At the r²SCAN+rVV10 level, BiIn2Te3 in Immm shows a mean Bader charge (Bi) of 0.65 e, a mean Bader charge (In) of 0.62 e and a mean Bader charge (Te) of -0.63 e.
At the r²SCAN + spin-orbit coupling level, electron carriers in In2Si2O7 in Fd-3m shows a highest power factor over relaxation time (300 K) of 2.3 ×10¹⁰ W/(m K² s), a highest power factor over relaxation time (600 K) of 6.3 ×10¹⁰ W/(m K² s) and a highest power factor over relaxation time (900 K) of 11 ×10¹⁰ W/(m K² s).
At the DFT-HSE06 level, MgIn2SnO6 in R3 shows an electronic permittivity of 3.83, a refractive index of 1.96, a birefringence of 0.048, a reflectance below the gap of 0.105 and an electronic polarisability of 13.8 Å³ per formula unit.
According to DFT-HSE06, Ta2NbTe2S4 in P3m1 has a calculated band gap of 0.00 eV.